{"formula": "NbWO5", "sg": "Amm2", "xc": "GGA-PBE", "unit cell volume [Å³]": 193.1, "number of atoms in the cell": 14, "volume per atom [Å³]": 13.79}
{"formula": "MgTi3N4", "sg": "Pm-3m", "xc": "r²SCAN+rVV10", "unit-cell volume [Å³]": 75.44, "number of formula units Z": 1}
{"formula": "triclinic LaBN2", "sg": "No. 2", "xc": "r²SCAN", "unit cell volume [Å³]": 306.2, "number of atoms in the cell": 24}
{"formula": "cubic Cs2NaRuC6N6", "sg": "No. 225", "xc": "SevenNet-0 (machine-learned potential)", "volume of the conventional unit cell (Z = 4) [Å³]": 1472}
{"formula": "monoclinic CaYAgS3", "sg": "No. 11", "xc": "GGA-PBEsol", "unit cell volume (12 atoms) [Å³]": 256.6}
{"formula": "trigonal Hf6CO", "sg": "No. 149", "xc": "MACE-MPA-0 (machine-learned potential)", "unit-cell volume (8 atoms) [Å³]": 141.7, "volume per atom [Å³]": 17.71}
{"formula": "cubic Pd7Ga", "sg": "No. 225", "xc": "r²SCAN", "volume of the unit cell [Å³]": 472.6, "number of atoms in the cell": 32}
{"formula": "RbKNb2O6", "sg": "Pm", "xc": "r²SCANh", "unit cell volume [Å³]": 132.4, "number of formula units Z": 1}
{"formula": "tetragonal Ti2ZnSb3", "sg": "No. 115", "xc": "r²SCAN", "unit cell volume [Å³]": 121.2, "number of formula units Z": 1}
{"formula": "orthorhombic W2MnB4", "sg": "No. 71", "xc": "r²SCAN", "volume of the unit cell (Z = 2) [Å³]": 132.7}
{"formula": "rhombohedral Pd2CuIn4", "sg": "No. 166", "xc": "r²SCAN", "cell volume (hexagonal axes, 21 atoms) [Å³]": 433.9}
{"formula": "trigonal Ti2VRh9", "sg": "No. 164", "xc": "MACE-MPA-0 (machine-learned potential)", "unit cell volume [Å³]": 170.8, "number of formula units Z": 1}